Computed values

Crystal	Symmetry	Theory	Result
pseudo-scheelite CsReO$_4$	-	r2SCAN+rVV10	unit cell volume (Z = 4) 465.8 Å³; volume per atom 19.41 Å³
KPb2Br5	I4/mcm	r2SCAN+rVV10	unit cell volume 985.6 Å³; number of atoms in the cell 32
tetragonal WO3	P4/ncc	PBEsol	unit cell volume (16 atoms) 217.7 Å³; volume per atom 13.61 Å³
Au-Cu compound Au$_3$Cu$_2$	C2/m	OFR2	unit cell volume (10 atoms) 149.7 Å³
rock-salt PrAs	-	PBE	unit cell volume (8 atoms) 225.4 Å³
rhombohedral SbSiTe3	R-3	r2SCAN+D4	unit cell volume (hexagonal axes) 983.1 Å³; number of formula units Z 6
Pt2Se3	R-3m	r2SCAN+rVV10	unit cell volume (hexagonal axes, Z = 3) 292.7 Å³
Cd$_5$OS$_4$	I$\bar{4}$	HSE06+D3	unit cell volume 448.6 Å³; number of atoms in the cell 20
Pb4SnSe2Te3	I4mm	GFN1-xTB (tight binding)	unit cell volume 549.4 Å³; number of atoms in the cell 20
HfZrCN	P4/mmm	PBEsol	unit cell volume (4 atoms) 48.18 Å³
GeNb$_2$Mo$_2$S$_8$	P2$_1$/c	r2SCAN+rVV10	unit cell volume (Z = 2) 496.6 Å³
Cd$_2$SSe	Amm2	rev-vdW-DF2	unit cell volume (8 atoms) 187.8 Å³; volume per atom 23.48 Å³
CoB	Pnma	PBEsol	unit cell volume 60.14 Å³; number of atoms in the cell 8
ZrTiGe$_2$O$_8$	C222	rigid-ion Morse (force field)	unit cell volume 276.8 Å³; number of atoms in the cell 24
BeNa2GeO4	I-4	HSE06	unit cell volume 179.3 Å³; number of formula units Z 2
NaIn(TeO3)2	Pbca	r2SCAN+D4	unit cell volume (Z = 8) 1192 Å³; volume per atom 14.90 Å³